First-principles data

We ran HISS on SrZnSi (space group P6_3/mmc, #194) and found that its cell volume V (6 atoms) is 143.6 Å³ and its volume per atom is 23.93 Å³.
We ran MS0 on Y2ZrAl6 (space group P6/mmm, #191) and found that its cell volume V (Z = 1) is 178.8 Å³ and its volume per atom is 19.87 Å³.
When Ba2Pd2SiGe5 (space group Amm2) is calculated with PET-OMat-S (machine-learned potential), the cell volume V is 439.9 Å³ and the number of atoms in the cell is 20.
We ran r2SCAN meta-GGA on beryllium silicon nitride (space group Pmc2_1, #26) and found that its volume of the conventional unit cell is 132.6 Å³, its number of atoms in the cell is 16 and its volume per atom is 8.290 Å³.
We ran GGA-PBEsol on ScTc4Ge2 (space group P4_2/mnm, #136) and found that its cell volume (Z = 2) is 217.1 Å³.
We ran r2SCAN+U on Cr2F7 (space group C2/c, #15) and found that its volume of the unit cell (Z = 4) is 481.3 Å³.
We ran GGA-PBEsol on fluorite-type nickel disilicide and found that its conventional cell volume (12 atoms) is 156.6 Å³.
When LiInTeS (space group Cc, #9) is calculated with r2SCAN+rVV10, the volume of the unit cell (Z = 4) is 434.6 Å³.